At the MACE-MPA-0 (machine-learned potential) level, the (11-20) surface of InScO3 (R3m) (6.8 Å film) shows a surface energy per unit area of 0.9 J m⁻².
According to PBEsol+DMFT, cubic ordered Hf<sub>0.75</sub>Ti<sub>0.25</sub>C (Pm-3m) has a largest screened d-shell local moment in the paramagnetic phase of 0.023 Bohr magnetons, a maximum short-time (τ = 0) d-shell moment of 1.478 Bohr magnetons and a quasiparticle mass enhancement factor m*/m<sub>b</sub> of 1.014.
At the r²SCAN level, a self-trapped hole in tetragonal Li<sub>2</sub>CN<sub>2</sub> (I4/mmm) shows a trapping energy of 0.26 eV, a height of the level above the top of the valence band of 1.13 eV, a lattice distortion energy of 0.87 eV and a migration barrier of 0.12 eV.
According to r²SCAN, rhombohedral Re<sub>4</sub>As<sub>6</sub>Se<sub>3</sub> (R3m) has a Λ at κ<sub>cum</sub>/κ<sub>L</sub> = 0.5 (r2SCAN phonon BTE, 300 K) of 117.7 nm and a four-phonon scattering rate of heat-carrying phonons normalized to their total rate at room temperature (Boltzmann equation, r2SCAN functional) of 1.7 %.
According to r²SCAN, CoNi9Ge2 (P4/mmm) has a size of the Ge NMR quadrupolar coupling C<sub>Q</sub> of 2.20 MHz and a highest NQR transition frequency for Ge of 0.367 MHz.
According to r²SCAN, rhombohedral Au<sub>3</sub>Sr<sub>2</sub> (R-3m) has a Fermi-level density of states g(E<sub>F</sub>) in the presence of SOC of 0.49 per eV per atom.
According to r²SCAN, ilmenite-type SnCdO<sub>3</sub> (remark: without LO-TO splitting) has a highest Γ-point phonon frequency of 623 cm^-1.
At the r2SCAN+U level, rhombohedral CoSnB<sub>2</sub>O<sub>6</sub> (R-3) (temperature: 600 K) shows an intragranular κ<sub>lat</sub> along the a axis (grain size 100 nm) of 5.9 W/m-K, a lattice thermal conductivity κ<sub>L</sub> of an individual 100 nm crystallite along the b axis of 5.9 W/m-K and a grain-interior phonon thermal conductivity parallel to c at 100 nm grain size of 4.0 W/m-K.
According to r2SCAN+U and HSE06, triclinic VZr<sub>15</sub>O<sub>32</sub> (P1) (remark: signs depend on the cell's orientation) has a piezo constant e21 of -0.09 C m⁻², a piezo constant e22 of -0.24 C m⁻², a piezo constant e23 of -0.21 C m⁻², a piezo constant e24 of -0.10 C m⁻², a piezo constant e25 of -0.17 C m⁻² and a piezo constant e26 of 0.01 C m⁻².
At the r²SCAN level, the 155Gd Mössbauer spectrum of rhombohedral Gd<sub>2</sub>NaF<sub>7</sub> (R-3m) shows a Gd isomer shift relative to the SmPd<sub>3</sub> source of 0.61 mm/s, a quadrupole coupling eQV_zz at the Gd site of -7.19 mm/s, a main component V<sub>zz</sub> of the EFG tensor at Gd of -16.3 ×10²¹ V/m² and a Gd-site field-gradient asymmetry parameter of 0.00.
At the r2SCAN+U+rVV10 level, tetragonal MnRb<sub>2</sub>Br<sub>4</sub> (I4/mmm) shows a highest spin moment in any atom-centred sphere of 4.51 Bohr magnetons.
At the r2SCAN+rVV10 level, rhombohedral HgGe<sub>2</sub>I<sub>4</sub> (R-3m) shows a main component V<sub>zz</sub> of the EFG tensor at Ge of 0.47 ×10²¹ V/m², a Ge-site field-gradient asymmetry parameter of 0.00, a size of the Ge NMR quadrupolar coupling C<sub>Q</sub> of 2.22 MHz and a highest NQR transition frequency for Ge of 0.370 MHz.